First-principles data

Compound & Space group & Case & Method & Remark & Surface ionization energy [eV] \\
\hline
orthorhombic rubidium erbium copper sulfide (RbEr2Cu3S5) & Cmcm & (001) facet, outermost layer S, subsurface Er, from the bulk band edges & r2SCAN & 4f levels left out & 4.3 \\
GaSF & Pnnm & sheet, 3 layers & HISS & - & 9.9 \\